{"compound": "ordered Sr0.5Ca0.5Ge", "space_group": "Pmc2_1", "system": "(010) surface plane, SrGe-terminated, with CaGe beneath", "method": "r2SCAN", "displacement of surface germanium atoms away from the middle of the slab [Å]": -0.10, "displacement of surface strontium atoms away from the middle of the slab [Å]": 0.13}